- RuIrO₅ (space group C222₁): r2SCAN+U+rVV10 largest atomic moment 0.99 μB, magnetisation 0.00 T, size of the spin polarisation at Fermi level 0.00 %